DFT results

Compound & Space group & Method & Remark & ΔH_f [eV per atom] & expt. \\
\hline
V2Ni9Ge & P4/mmm, #123 & DFT-r2SCAN & - & -0.2 & - \\
La3Fe2Ge2 & Immm, #71 & vdW-DF-cx & doubtful: it includes the strain energy of another functional's geometry & -0.5 & - \\
orthorhombic BaI2 & Pnma & PET-OMATPES (a learned potential that was trained on r²SCAN), at its own relaxed structure and not DFT's & - & -2.1 & formation enthalpy -605 kJ/mol (298 K) \\
Zr3MnAl3Ge2 & P-62m, #189 & DFT-r2SCAN & - & -0.6 & - \\
Ti3Nb3Pd2 & R32, #155 & PET-OMat-S (machine-learned potential) & - & -0.3 & - \\
La2Pd3AgSi4 & P-4m2, #115 & DFT-r2SCAN & - & -0.8 & - \\
delafossite copper gallium oxide & - & WC & doubtful: it includes the strain energy of another functional's geometry & -1.4 & - \\
Y2Sb & I4/mmm & r²SCAN+rVV10 & - & -1.0 & - \\
Zn4S2SeTe & I-4, #82 & SevenNet-0 (machine-learned potential) & - & -0.7 & - \\
PdPt12Zn3 & P4/mmm, #123 & DFT-r2SCAN & - & -0.3 & - \\
LuFeBr & P-3m1, #164 & r²SCAN+rVV10 & - & -0.9 & - \\
BaAs2 & C2/c & DFT-HSE06 & - & -0.8 & - \\